B3LYP run on orthorhombic perovskite neodymium scandium oxide finished: formation enthalpy = -3.8 eV per atom
DFT (LDA) run on Cd2Sc3InO8 (R-3m) finished: formation enthalpy = -2.8 eV per atom
DFT (r2SCAN) run on Sc2NiPd (P4/mmm, #123) finished: formation enthalpy = -0.7 eV per atom
PET-OMAD-S (machine-learned potential) run on ZnLi3 (Pm-3m, #221) finished: formation enthalpy = -0.1 eV per atom
DFT (r2SCAN) run on Sc4CoZn (F-43m, #216) finished: formation enthalpy = -0.2 eV per atom
DFT (LDA) run on Mg3ZnZr4Rh4 (I4mm, #107) (remark: doubtful: it includes the strain energy of another functional's geometry) finished: formation enthalpy = -0.5 eV per atom
DFT (r2SCAN) run on Cd0.643Mg0.357SiAs2 (I-42d, #122), randomly mixed alloy finished: formation enthalpy = -0.3 eV per atom
DFT (r2SCAN) run on BaZnIn (C2/m, #12) finished: formation enthalpy = -0.4 eV per atom
optB88-vdW run on Hf2CoCu3Al2 (P3m1, #156) (remark: doubtful: it includes the strain energy of another functional's geometry) finished: formation enthalpy = -0.4 eV per atom
DFT (r2SCAN) run on CsMgAuTe2 (Cmme, #67) finished: formation enthalpy = -0.9 eV per atom
DFT (r2SCAN) run on Hg-1201 (Ba2CuHgO4) (P4/mmm, #123) finished: formation enthalpy = -1.8 eV per atom
DFT (r2SCAN) run on Rh2CoGa (P4/mmm, #123) finished: formation enthalpy = -0.4 eV per atom
DFT-PBEsol run on Ni4CuAl5 (P4/mmm, #123) finished: formation enthalpy = -0.6 eV per atom
r2SCAN+SOC run on MgSnS3 (R-3) (remark: doubtful: it includes the strain energy of another functional's geometry) finished: formation enthalpy = -0.9 eV per atom
r2SCAN+U run on Rb2CoCl5 (Pnma) finished: formation enthalpy = -1.5 eV per atom
DFT (r2SCAN) run on NiZn2Si2 (C2/m, #12) finished: formation enthalpy = -0.1 eV per atom
DFT (r2SCAN) run on Hf4Os2Al3In3 (P-3m1, #164), 2:2 superlattice finished: formation enthalpy = -0.3 eV per atom
r2SCAN+rVV10 run on WRuIrCu (Pmmm) finished: formation enthalpy = 0.1 eV per atom
DFT (r2SCAN) run on Sc2AsPO6 (R3m, #160) finished: formation enthalpy = -2.7 eV per atom
WC run on BaMgCu2P2 (P-3m1) (remark: doubtful: it includes the strain energy of another functional's geometry) finished: formation enthalpy = -0.6 eV per atom
optB88-vdW run on Zr6WPt (I4/mmm, #139) (remark: doubtful: it includes the strain energy of another functional's geometry) finished: formation enthalpy = -0.2 eV per atom
r2SCANh run on rhombohedral sodium metaniobate (R3c, #161) finished: formation enthalpy = -2.8 eV per atom [measured: NaNbO3 (orthorhombic, Pbcm): formation enthalpy = -1287 kJ/mol (298 K)]
DFT (r2SCAN) run on barium titanium oxide (BaTiO3) (P21/m, #11) finished: formation enthalpy = -3.3 eV per atom [measured: BaTiO3 (P4mm): formation enthalpy = -1659.8 kJ/mol (298 K)]
DFT (r2SCAN) run on Ca2PtGaO6 (P21/c, #14) finished: formation enthalpy = -2.1 eV per atom